DFT results

| compound | space group | theory | result |
|---|---|---|---|
| thallium indium disulfide-II | - | MACE-MPA-0 (machine-learned potential) | unit cell volume (hexagonal axes, 12 atoms) 297.6 Å³ |
| triclinic CrTi$_{2}$O$_{5}$ | P$\bar{1}$ | r²SCAN+U | unit cell volume 168.8 Å³; number of atoms in the cell 16 |
| tetragonal V$_{4}$MoIr$_{5}$ | P4/mmm | PET-OMat-S (machine-learned potential) | unit cell volume (Z = 1) 141.2 Å³ |
| cubic Rb$_{2}$AgFeF$_{6}$ | Fm$\bar{3}$m | r2SCAN | unit cell volume (Z = 4) 648.8 Å³ |
| tetragonal WMo$_{4}$Si$_{3}$ | I4/mcm | PBEsol | unit cell volume 451.4 Å³; number of atoms in the cell 32 |
| rhombohedral Cu$_{3}$Zn$_{2}$ | R$\bar{3}$m | PET-OMAD-S (machine-learned potential) | unit cell volume (hexagonal axes) 183.4 Å³; number of formula units Z 3 |
| monoclinic Al$_{4}$BSb$_{3}$As$_{2}$ | Cm | SevenNet-0 (machine-learned potential) | unit cell volume 490.7 Å³; number of formula units Z 2; volume per atom 24.53 Å³ |
| cubic CdRh$_{2}$Al | Fm$\bar{3}$m | PBEsol | unit cell volume 233.3 Å³; number of atoms in the cell 16 |
| rhombohedral Ti$_{7}$Ge$_{4}$ | R$\bar{3}$m | PBEsol | unit cell volume (hexagonal axes) 520.6 Å³; number of formula units Z 3 |
| triclinic NaFe$_{2}$O$_{4}$ | P$\bar{1}$ | r²SCAN+U+rVV10 | unit cell volume (Z = 2) 166.5 Å³; volume per atom 11.89 Å³ |
| orthorhombic Cu$_{2}$SiS$_{3}$ | Imm2 | HSE06 | unit cell volume (12 atoms) 213.7 Å³; volume per atom 17.81 Å³ |
| orthorhombic CuSnAs$_{2}$ | Pmn2$_{1}$ | r2SCAN | unit cell volume (8 atoms) 189.8 Å³ |
| monoclinic Cu$_{2}$ZnSiSe$_{3}$S | Cm | r²SCAN+rVV10 | unit cell volume (16 atoms) 320.0 Å³ |
| trigonal Ga$_{2}$AlAs$_{2}$Sb | P3m1 | PBEsol | unit cell volume 148.0 Å³; number of formula units Z 1 |
| tetragonal CaSnTe$_{2}$ | P4/mmm | vdW-DF-cx | unit cell volume 128.2 Å³; number of formula units Z 1; volume per atom 32.05 Å³ |
| rhombohedral Y$_{2}$SnC | R$\bar{3}$m | r²SCAN+D3(BJ) | unit cell volume (hexagonal axes, Z = 3) 266.0 Å³ |